First-principles data

Q: What does r²SCAN give for DyCu₄Ag (space group F-43m, no. 216) (remark: 4f moments left out)?
A: The magnetic moment is 0.00 μB per formula unit.

Task: estimate the r2SCAN+D3 result for tetragonal lithium amide (LiNH$_{2}$) (space group I$\bar{4}$).
Answer: total spin moment 0.00 μB/formula unit

Q: What does DFT-LDA give for orthorhombic RuFeZn$_{4}$ (space group Pmmm) (remark: another spin order may be lower)?
A: The net moment is 1.82 μB/formula unit.

Q: What does HSE12s give for Ni7Zn3 (space group C2/m) (remark: doubtful: the run may have ended in a false, metastable or unconverged electronic or spin state)?
A: The magnetic moment per formula unit is 5.58 μB.